First-principles data

We ran r2SCAN meta-GGA on BeB2CN4 (I-42m) and found that its net moment m per formula unit is 0.00 Bohr magnetons.
We ran r2SCAN meta-GGA on triclinic Cu5O2(SeO3)2Cl2 (#2) and found that its net moment m per formula unit is 0.00 Bohr magnetons.
When trigonal BaCaFe4O8 (#162) is calculated with DFT (PBE), the net moment m per formula unit is 0.00 Bohr magnetons.
When NiWSiO6 (Pna21) is calculated with r²SCAN+U (remark: the magnetic order is undecided), the net moment m per formula unit is 2.00 Bohr magnetons.
When MgCo2MnO6 (R3) is calculated with r²SCAN+U, the net moment m per formula unit is 3.0 Bohr magnetons.
When AgMnSe2 (R3m) is calculated with BLYP, the net moment m per formula unit is 3.9 Bohr magnetons.
When monoclinic HgTi8Sn15O32 (#8) is calculated with r²SCANh, the net moment m per formula unit is 0.00 Bohr magnetons.
When trigonal Ta2N (#164) is calculated with r2SCAN meta-GGA, the net moment m per formula unit is 0.00 Bohr magnetons.